First-principles data

Crystal	Space group	Theory	Theoretical smallest direct gap [eV]
trigonal lithium aluminate (LiAlO2)	P3m1	DFT (PBE)	1.997